WC run on Cd2Br3Cl3 (C2) finished: hole mass (harmonic mean over directions) = 2.282 m_e
r²SCAN run on CsRb₂CdF₅ (Immm, #71) finished: electrons per atom (filled shells, F 2p) = 5.8, band centre from the valence band top (filled shells, F 2p) = -1.33 eV